Calculated properties

crystal; space group; method; result
monoclinic In4P2AsSb; Pm; PET-OMat-S+D3(BJ) (machine-learned potential); volume of the conventional unit cell (8 atoms) 228.8 Å³
natrite (sodium carbonate); -; r²SCAN; unit-cell volume (Z = 4) 270.7 Å³
tetragonal CdTh2N2Se2; P42/nmc; r²SCAN; "unit cell volume (14 atoms) 310.9 Å³; volume per atom 22.21 Å³"
orthorhombic Ba4Mg3ZnGe4; Imm2; r²SCAN; unit-cell volume (24 atoms) 723.1 Å³
CsBrCl2; R-3m; GGA-PBEsol; "volume of the conventional unit cell (hexagonal axes) 384.7 Å³; number of atoms in the cell 12"
rhombohedral AgAu3In4O8; R-3m; HSE; "unit cell volume (hexagonal axes) 708.7 Å³; number of atoms in the cell 48; volume per atom 14.76 Å³"
orthorhombic In3P2N; Imm2; PET-MAD-S 1.6 (machine-learned potential); "conventional cell volume 261.7 Å³; number of formula units Z 2; volume per atom 21.81 Å³"
trigonal Al2Sn3N4; P3m1; r2SCAN+rVV10; volume of the unit cell (9 atoms) 130.9 Å³
monoclinic In3GaAl4N6P2; Cm; r²SCAN; "volume of the unit cell 462.9 Å³; number of atoms in the cell 32"
tetragonal Ti2Ir2NiCuAl2; P-4m2; optB86b-vdW; "unit-cell volume 110.3 Å³; number of formula units Z 1; volume per atom 13.78 Å³"
3C-silicon carbide; -; PET-MAD-S 1.6 (machine-learned potential); "unit cell volume 82.78 Å³; number of formula units Z 4"
Pd3Cd; P63/mmc; optB86b-vdW; "volume of the conventional unit cell 127.6 Å³; number of formula units Z 2"
hexagonal niobium diselenide; P63/mmc; PBE+D3(BJ); "unit cell volume 245.2 Å³; number of formula units Z 4"
triclinic ZnIn3AsTe4; P1; r²SCAN; "unit cell volume 594.9 Å³; number of formula units Z 2"
tetragonal BeAg2TiS4; I-42m; r²SCAN; "cell volume (16 atoms) 323.5 Å³; volume per atom 20.22 Å³"
trigonal ScGaSi2; P-3m1; HSE; "unit cell volume 142.0 Å³; number of formula units Z 2"
trigonal MoZr2Se3Te3; P3m1; r2SCAN+rVV10; "unit cell volume 234.6 Å³; number of formula units Z 1; volume per atom 26.07 Å³"
hexagonal RbNi3Se4; P6/mmm; r²SCAN; "unit cell volume 204.0 Å³; number of formula units Z 1"
orthorhombic AgCuSn2Se4; Fmm2; r2SCAN+rVV10; "volume of the unit cell 807.7 Å³; number of atoms in the cell 32"
tetragonal lead titanate; P4mm; vdW-DF-C09; cell volume (5 atoms) 61.27 Å³
vacancy-ordered double perovskite cesium hafnium chloride; -; HISS; "cell volume V (Z = 4) 1182 Å³; volume per atom 32.83 Å³"
RbSr(BH4)3; Pna21; r²SCAN; "conventional cell volume (68 atoms) 763.6 Å³; volume per atom 11.23 Å³"
Ru3AlSi2; P-3m1; GGA-PBEsol; "conventional cell volume 74.84 Å³; number of atoms in the cell 6; volume per atom 12.47 Å³"
trigonal ordered Ge0.75Si0.25; P3m1; r2SCANh; cell volume V (4 atoms) 87.52 Å³